formula & space group & system & functional & E$_{vac}$ − E$_{CBM}$ [eV] \\
\hline
YbZn$_{2}$As$_{2}$ (11$\bar{2}$0) & No. 164 & 6.2 Å film & HISS & 3.42 \\